DFT results

Calculations on orthorhombic VTiB2 (Amm2, No. 38) with r2SCAN meta-GGA yield a cell volume V (Z = 2) of 78.07 Å³ and a volume per atom of 9.759 Å³.